According to r2SCAN, orthorhombic tridymite (silica) (#20) has a unit cell volume (24 atoms) of 361.2 Å³ and a volume per atom of 15.05 Å³. At the r2SCAN level, CoNi$_2$Zn$_3$ (#65) shows a volume of the unit cell of 282.2 Å³ and a number of atoms in the cell of 24.